* HfPd2Au6 [C2/m, no. 12]: r²SCAN Pd quadrupolar coupling magnitude 70.2 MHz, highest Pd NQR frequency 21.0 MHz
* BaCaTe2 [P6_3/mmc, no. 194]: r2SCAN+rVV10 Ca quadrupolar coupling magnitude 0.252 MHz, highest Ca NQR frequency 0.054 MHz, zz component of the Te electric-field-gradient tensor in its principal axis system -1.39 ×10²¹ V/m², Te-site field-gradient asymmetry parameter 0.00
* RbLa(CO3)2 [C2/c]: r²SCAN La quadrupolar coupling magnitude 30.1 MHz, highest La NQR frequency 6.00 MHz, zz component of the C electric-field-gradient tensor in its principal axis system 2.94 ×10²¹ V/m², C-site field-gradient asymmetry parameter 0.21
* C10H10ClN3O2S [P-1, no. 2]: r2SCAN+rVV10 Cl quadrupolar coupling magnitude 68.1 MHz, highest Cl NQR frequency 34.0 MHz
* La2NiRu2 [Immm, no. 71]: r²SCAN Ni quadrupolar coupling magnitude 12.8 MHz, highest Ni NQR frequency 7.00 MHz, zz component of the Ru electric-field-gradient tensor in its principal axis system -7.93 ×10²¹ V/m², Ru-site field-gradient asymmetry parameter 0.77, Ru quadrupolar coupling magnitude 88.3 MHz, highest Ru NQR frequency 24.2 MHz
* NdHO [P4/nmm, no. 129]: r²SCAN H quadrupolar coupling magnitude 0.0064 MHz, highest H NQR frequency 0.0053 MHz
* Ti3Ir2CuGaAl2 [Amm2]: r²SCAN Ga quadrupolar coupling magnitude 24.8 MHz, highest Ga NQR frequency 13.1 MHz, zz component of the Al electric-field-gradient tensor in its principal axis system 1.82 ×10²¹ V/m², Al-site field-gradient asymmetry parameter 0.64, Al quadrupolar coupling magnitude 6.47 MHz, highest Al NQR frequency 1.82 MHz
* Ba(SeH)I [C2/m, no. 12]: r2SCAN+rVV10 I quadrupolar coupling magnitude 59.8 MHz, highest I NQR frequency 16.1 MHz